Calculated properties

At the DFT-PBEsol level, YNi2P2 [I4/mmm] shows a volume of the unit cell (Z = 2) of 136.5 Å³ and a volume per atom of 13.65 Å³.

At the HISS level, platinum ditelluride [P-3m1] shows a volume of the unit cell of 77.32 Å³, a number of atoms in the cell of 3 and a volume per atom of 25.77 Å³.

At the DFT-PBE level, Tb3Al [Pm-3m] shows a volume of the unit cell of 106.5 Å³ and a number of atoms in the cell of 4.

According to DFT-r2SCAN, HgCd3S4 [R3m] has a volume of the unit cell (hexagonal axes) of 615.1 Å³, a number of formula units Z of 3 and a volume per atom of 25.63 Å³.

According to r²SCAN+D3(BJ), Hf2ZrNbS8 [P3m1] has a volume of the unit cell of 258.8 Å³ and a number of atoms in the cell of 12.

At the DFT (LDA) level, LaY3O4Br2I2 [I4mm] shows a volume of the unit cell of 506.8 Å³ and a number of atoms in the cell of 24.

According to DFT-r2SCAN, Sc6Fe3Zn3B2C [C2/m] has a volume of the unit cell of 478.3 Å³, a number of atoms in the cell of 30 and a volume per atom of 15.94 Å³.

At the PET-MAD-S 1.6 (machine-learned potential) level, GeSn5N8 [R-3m] shows a volume of the unit cell (hexagonal axes) of 531.2 Å³, a number of formula units Z of 3 and a volume per atom of 12.65 Å³.

According to DFT-PBEsol, In2PSb [R3m] has a volume of the unit cell (hexagonal axes) of 716.6 Å³ and a number of formula units Z of 6.

At the PET-OMat-S (machine-learned potential) level, ZnGeN2 [R3m] shows a volume of the unit cell (hexagonal axes, 12 atoms) of 143.4 Å³.

According to r²SCAN0, Li2LaGaO4 [I-42m] has a volume of the unit cell of 181.8 Å³ and a number of formula units Z of 2.

At the TPSS level, MoAl5 [P6322] shows a volume of the unit cell of 182.9 Å³ and a number of formula units Z of 2.

According to DFT-PBE, FeCo2PtNi4 [P4mm] has a volume of the unit cell (8 atoms) of 93.34 Å³.

According to vdW-DF3-opt2, SrNbNO2 [Ima2] has a volume of the unit cell (20 atoms) of 267.6 Å³ and a volume per atom of 13.38 Å³.

At the DFT-r2SCAN level, Al3BP4 [Pmm2] shows a volume of the unit cell of 145.2 Å³ and a number of atoms in the cell of 8.

At the DFT-r2SCAN level, Cu2MgO4 [I41/a] shows a volume of the unit cell of 268.2 Å³, a number of formula units Z of 4 and a volume per atom of 9.580 Å³.